Calculated properties

* MnCoSb4 (manganese cobalt antimonide) in P2/m: SevenNet-l3i5 (machine-learned potential) volume of the conventional unit cell 130.1 Å³, number of atoms in the cell 6
* NaLiTaNbO6 in R3: GGA-PBEsol volume of the conventional unit cell (hexagonal axes) 339.4 Å³, number of formula units Z 3
* intermetallic Ni3AgSn2Bi in Cm: GGA-PBEsol volume of the conventional unit cell (Z = 2) 245.0 Å³
* Ba2ScO3F in P4/nmm: GGA-PBEsol volume of the conventional unit cell (14 atoms) 228.8 Å³
* BaScTe2F in P4/mmm: PET-MAD-S 1.6 (machine-learned potential) volume of the conventional unit cell 143.0 Å³, number of atoms in the cell 5
* LiCrSe2 (lithium chromium selenide) in R-3m: GGA-PBE volume of the conventional unit cell (hexagonal axes) 222.6 Å³, number of formula units Z 3
* A15 Mo3Ir: PET-OMat-S (machine-learned potential) volume of the conventional unit cell 123.8 Å³, number of formula units Z 2
* Rb2CaHgF6 (rubidium calcium mercury fluoride) in Fm-3m: HSE12 volume of the conventional unit cell 738.8 Å³, number of formula units Z 4